DFT results

## Ir2CoY2 (Immm, #71)
r2SCAN results
minimum Co–Ir interatomic distance: 2.52 angstrom
minimum Y–Ir interatomic distance: 2.93 angstrom

## AlScBa2S5 (Cmc21, #36)
r2SCAN+rVV10 results
minimum Al–S interatomic distance: 2.20 angstrom
minimum Sc–S interatomic distance: 2.45 angstrom
minimum Ba–S interatomic distance: 3.09 angstrom

## CuPt4Ca2Si3 (P-4m2, #115)
r2SCAN results
minimum Pt–Si interatomic distance: 2.34 angstrom
minimum Pt–Cu interatomic distance: 2.48 angstrom
minimum Ca–Pt interatomic distance: 3.14 angstrom

## TiHf3Sc4N8 (R-3m, #166)
r2SCAN results
minimum Ti–N interatomic distance: 2.21 angstrom
minimum Hf–N interatomic distance: 2.22 angstrom
minimum Sc–N interatomic distance: 2.25 angstrom

## Al4Ir5V (P4/mmm, #123)
r2SCAN results
minimum Ir–Al interatomic distance: 2.56 angstrom
minimum V–Ir interatomic distance: 2.71 angstrom

## CaLaRu2Si2 (P4mm)
r2SCAN results
minimum Ru–Si interatomic distance: 2.41 angstrom
minimum Ca–Ru interatomic distance: 3.01 angstrom
minimum La–Ru interatomic distance: 3.08 angstrom

## KPb2UCl8 (P2/m)
r2SCAN+U results
minimum U–Cl interatomic distance: 2.77 angstrom
minimum Pb–Cl interatomic distance: 2.81 angstrom
minimum K–Cl interatomic distance: 3.06 angstrom

## NaTl2PaBr8 (P2/m)
r2SCAN+rVV10 results
minimum Pa–Br interatomic distance: 2.69 angstrom
minimum Na–Br interatomic distance: 2.86 angstrom
minimum Tl–Br interatomic distance: 3.04 angstrom

## Ag3Mg2 (Fdd2, #43)
r2SCAN results
minimum Mg–Ag interatomic distance: 2.78 angstrom

## Fe4MnV (P2/c, #13)
r2SCAN results
Fe–Fe nearest-neighbor distance: 2.46 angstrom
minimum V–Fe interatomic distance: 2.50 angstrom
minimum Mn–Fe interatomic distance: 2.53 angstrom

## La5PtCu2 (I4/mcm)
r2SCAN results
Cu–Cu nearest-neighbor distance: 2.41 angstrom
minimum La–Cu interatomic distance: 2.95 angstrom
minimum La–Pt interatomic distance: 3.17 angstrom

## C28H32O4S2 (P-1)
r2SCAN+rVV10 results
minimum C–H interatomic distance: 1.08 angstrom
minimum C–O interatomic distance: 1.21 angstrom
C–C nearest-neighbor distance: 1.36 angstrom
minimum C–S interatomic distance: 1.70 angstrom